First-principles data

crystal & space group & method & unit cell volume [Å³] & number of formula units Z \\
\hline
Sr4AgAs & P2/m & r2SCAN+D3(BJ) & 251.2 & 1 \\